Computed values

r2SCAN+rVV10, for the best-conducting or the mean polarisation gives TaC (tantalum carbide) in P6₃/mmc (remark: above a zero of ε1 at 0.57 eV that is too damped to count) an energy of the lowest plasmon for the best-conducting or the mean polarisation of 23.88 eV.
r2SCAN, for the best-conducting or the mean polarisation predicts that In₆Cu₆Lu in Immm has an energy of the lowest plasmon for the best-conducting or the mean polarisation of 12.59 eV.